Computed values

Co3Pd5 (P4/mmm) by r2SCAN → mean Bader basin volume V_Bader of Co 10.8 Å³, mean Bader basin volume V_Bader of Pd 15.3 Å³
tetragonal HfIr₃Ga₂ (P4/mmm) by r2SCAN → distance between the nearest iridium and gallium atoms 2.61 Å, distance between the nearest hafnium and iridium atoms 2.85 Å